Q: What does PBE give for SiHfCN in P4/mmm?
A: The cell volume V is 43.99 Å³ and the number of atoms in the cell is 4.

Task: estimate the PET-OMat-S (machine-learned potential) result for SrMn2Sb2 in P-3m1 (remark: not the ground state; doubtful: it relaxed to a cell whose proportions differ from the given one's by over 8%).
Answer: cell volume V (5 atoms) 144.4 Å³

Q: What does SevenNet-l3i5 (machine-learned potential) give for Co2In3MnS8 in R-3m?
A: The cell volume V (hexagonal axes) is 857.3 Å³ and the number of formula units Z is 3.

Task: estimate the r2SCAN result for LaBeON in I212121.
Answer: cell volume V 191.7 Å³ and number of atoms in the cell 16

Q: What does r2SCAN+rVV10 give for K6Na3GaSb4 in P63/mmc?
A: The cell volume V is 921.2 Å³ and the number of formula units Z is 2.

Q: What does r2SCANh give for Sr4Zr4O11 in Pm?
A: The cell volume V (19 atoms) is 276.6 Å³.

Task: estimate the AM05 result for K2HfPoO6 in Fm-3m.
Answer: cell volume V 566.7 Å³ and number of formula units Z 4

Q: What does PET-OMat-S (machine-learned potential) give for ordered Hf0.5Zr0.5S2 in P-4m2?
A: The cell volume V (6 atoms) is 124.8 Å³.

Q: What does r2SCAN give for LiCu2BiS4 in I-42m?
A: The cell volume V is 334.4 Å³, the number of formula units Z is 2 and the volume per atom is 20.90 Å³.

Task: estimate the PBEsol result for WMoNiAl in F-43m.
Answer: cell volume V 223.7 Å³ and number of formula units Z 4

Q: What does r2SCAN give for ZrTi2Fe2Rh3Sn3 in P3m1?
A: The cell volume V (Z = 1) is 184.0 Å³ and the volume per atom is 16.73 Å³.

Q: What does PBEsol give for Mg2Cd2O3S in P4/mmm?
A: The cell volume V (8 atoms) is 107.8 Å³.

Q: What does SevenNet-0 (machine-learned potential) give for BaCa4Mg in P4/mmm?
A: The cell volume V (6 atoms) is 253.1 Å³.

Task: estimate the GFN1-xTB (tight binding) result for Mo3SSe4Te in Cm (remark: doubtful: it relaxed to a cell whose proportions differ from the given one's by over 8%).
Answer: cell volume V 353.3 Å³ and number of atoms in the cell 18

Q: What does r2SCAN give for LaZnIn2 in C2/m?
A: The cell volume V is 202.2 Å³ and the number of formula units Z is 2.

Q: What does PBEsol give for Hf2ZrNbO8 in R3m?
A: The cell volume V (hexagonal axes, Z = 3) is 378.4 Å³ and the volume per atom is 10.51 Å³.

Q: What does CHGNet 0.3.0 (machine-learned potential) give for ordered In0.25Al0.75P in Amm2?
A: The cell volume V (16 atoms) is 350.3 Å³.

Task: estimate the MACE-MPA-0 (machine-learned potential) result for NaLi3Ru4O8 in C2/m.
Answer: cell volume V 307.8 Å³ and number of formula units Z 2

Task: estimate the MACE-MPA-0 (machine-learned potential) result for L21 TiCu2Al.
Answer: cell volume V (Z = 4) 219.8 Å³

Task: estimate the GFN1-xTB (tight binding) result for In2GaAlN4 in Cm.
Answer: cell volume V 238.0 Å³ and number of formula units Z 2

Task: estimate the PET-OMat-S (machine-learned potential) result for Ni8In3AuZn4 in Immm.
Answer: cell volume V 437.3 Å³, number of formula units Z 2 and volume per atom 13.67 Å³

Q: What does PET-OMat-S (machine-learned potential) give for Li6S2Se in I4/mmm?
A: The cell volume V (Z = 2) is 292.7 Å³.

Task: estimate the PBEsol result for Ta2Nb7 in C2/m.
Answer: cell volume V 315.9 Å³ and number of formula units Z 2

Q: What does HSE12s give for Zr4PtGa in I422?
A: The cell volume V (Z = 2) is 243.1 Å³.